{"formula": "vanadium(II) oxide", "sg": "#59", "xc": "r2SCAN+U", "remark": "without scattering by spins", "lattice thermal conductivity along a at 300 K by the Boltzmann equation in r2SCAN+U [W/(m K)]": 73.61, "lattice thermal conductivity along b at 300 K by the Boltzmann equation in r2SCAN+U [W/(m K)]": 62.40, "lattice thermal conductivity along c at 300 K by the Boltzmann equation in r2SCAN+U [W/(m K)]": 55.67, "lattice thermal conductivity in its best direction at 300 K by the Boltzmann equation in r2SCAN+U [W/(m K)]": 73.61, "mean lattice thermal conductivity with one isotope of each element at 300 K by the Boltzmann equation in r2SCAN+U [W/(m K)]": 63.94}